First-principles data

Ca2Ge (space group Fm-3m); r2SCAN+rVV10; largest acousto-optic figure of merit for longitudinal sound 27.37 10⁻¹⁵ s³/kg; largest Brillouin figure n⁷p²/ρv 506 10⁻⁹ m² s/kg; change of the mean refractive index with pressure 2.80 10⁻³ per GPa; largest stress-optic coefficient 35.18 per TPa
Cu2MgGeTe4 (space group I-42m); r2SCAN+rVV10; largest acousto-optic figure of merit for longitudinal sound 249.29 10⁻¹⁵ s³/kg; largest Brillouin figure n⁷p²/ρv 3404.9 10⁻⁹ m² s/kg; change of the mean refractive index with pressure -42.91 10⁻³ per GPa; largest stress-optic coefficient 41.6 per TPa
CuAlTeSe (space group Cc); r2SCAN+rVV10; largest acousto-optic figure of merit for longitudinal sound 10.20 10⁻¹⁵ s³/kg; largest Brillouin figure n⁷p²/ρv 176.9 10⁻⁹ m² s/kg; change of the mean refractive index with pressure -1.44 10⁻³ per GPa; largest stress-optic coefficient 36.6 per TPa
alpha-SrSiO3 (space group C2/c); r2SCAN+rVV10; largest acousto-optic figure of merit for longitudinal sound 0.87 10⁻¹⁵ s³/kg; largest Brillouin figure n⁷p²/ρv 46.1 10⁻⁹ m² s/kg; change of the mean refractive index with pressure 3.55 10⁻³ per GPa; largest stress-optic coefficient 3.17 per TPa